Simulation summary

In₂GeSe₂ (P3̄m1, trigonal) by r2SCAN+rVV10 → unit cell volume (Z = 2) 282.0 Å³
icosahedral boron arsenide (B₆As) by DFT-r2SCAN → unit cell volume (hexagonal axes, 42 atoms) 387.2 Å³, volume per atom 9.220 Å³
ZrTe₄ (P2₁/m, monoclinic) by r2SCAN+rVV10 → unit cell volume 336.8 Å³, number of formula units Z 2
RaYPt2 (Pmmn) by DFT-r2SCAN → cell volume (Z = 2) 220.1 Å³
CoHf₂P (P2₁/m, monoclinic) by MACE-MPA-0 (machine-learned potential) → unit cell volume 128.3 Å³, number of formula units Z 2
AlGaCuHf (Pmmm, orthorhombic) by N12 → cell volume V 62.04 Å³, number of formula units Z 1
Ta4InSnC2 (P-6m2) by PET-OMAD-S (machine-learned potential) → volume of the unit cell 122.7 Å³, number of formula units Z 1
Li₃KS₂ (R3̄m, rhombohedral) by DFT-r2SCAN → unit cell volume (hexagonal axes) 332.9 Å³, number of formula units Z 3
VNbSc₂O₈ (Amm2, orthorhombic) by DFT-r2SCAN → unit cell volume (24 atoms) 327.3 Å³
ZrYSb (I4/mmm, tetragonal) by DFT-PBEsol → unit cell volume (12 atoms) 292.3 Å³
LaRhP (P-6m2) by PET-OMAD-S (machine-learned potential) → unit-cell volume 59.98 Å³, number of formula units Z 1
FeO (P4₂/mmc, tetragonal) by optB88-vdW (remark: not the ground state) → conventional cell volume 40.57 Å³, number of atoms in the cell 4
Cd7MgSeTe7 (R3m) by SevenNet-0 (machine-learned potential) → volume of the unit cell (hexagonal axes, 48 atoms) 1696 Å³, volume per atom 35.33 Å³
NbLiSe₃ (R3̄c, rhombohedral) by DFT-r2SCAN → conventional cell volume (hexagonal axes) 678.1 Å³, number of formula units Z 6
Ra2TlTaO6 (Fm-3m) by DFT-r2SCAN → conventional cell volume 617.7 Å³, number of formula units Z 4
AgCaI₃ (R3̄c, rhombohedral) by r2SCAN+rVV10 → volume of the conventional unit cell (hexagonal axes) 1128 Å³, number of formula units Z 6
CuZr₄P (P4/mcc, tetragonal) by DFT-r2SCAN → unit cell volume (12 atoms) 226.2 Å³
Ni₃PtGeSi₃ (Pm, monoclinic) by DFT-PBE → unit cell volume 107.4 Å³, number of atoms in the cell 8
ReZnPb₂O₆ (Fm3̄m, cubic) by DFT-PBEsol (remark: doubtful) → unit cell volume (40 atoms) 501.9 Å³
Li₃N (Pm3̄m, cubic) by DFT-HSE06 → cell volume (4 atoms) 57.04 Å³, volume per atom 14.26 Å³
SnCaN₂ (R3̄m, rhombohedral) by PET-OMat-S (machine-learned potential) → cell volume (hexagonal axes) 236.5 Å³, number of atoms in the cell 12
InZnAlO₄ (R3m, rhombohedral) by DFT-PBE → conventional cell volume (hexagonal axes) 246.2 Å³, number of atoms in the cell 21, volume per atom 11.72 Å³
Al₃Au₄ (Fmmm, orthorhombic) by DFT-PBEsol → volume of the conventional unit cell (28 atoms) 453.7 Å³
Ga₂Ru₂LaB (P4/mmm, tetragonal) by DFT-PBEsol → volume of the conventional unit cell 96.87 Å³, number of formula units Z 1
Cd₅ZnS₄Te₂ (P1, triclinic) by DFT-r2SCAN → unit cell volume (Z = 1) 326.2 Å³
A15 SnTa₃ by DFT-PBEsol → unit cell volume (Z = 2) 145.6 Å³, volume per atom 18.19 Å³
Co₂CuSe₃ (Pnma, orthorhombic) by r2SCAN+rVV10 → volume of the unit cell (Z = 4) 481.0 Å³
WRb₃F₇ (P4/mbm, tetragonal) by r2SCAN+U → unit cell volume 403.9 Å³, number of formula units Z 2
Cs2BeTe2 (Ibam) by r2SCAN+rVV10 → volume of the unit cell (Z = 4) 782.4 Å³
MgPt2In2 (Pmmn) by DFT-r2SCAN → conventional cell volume 194.9 Å³, number of atoms in the cell 10
ZrO₂ (P3₁21, trigonal) by DFT-PBE → volume of the conventional unit cell 232.5 Å³, number of atoms in the cell 9, volume per atom 25.84 Å³
Mg2CoAl3 (P63/mmc) by PET-OMat-S (machine-learned potential) → cell volume (Z = 2) 195.3 Å³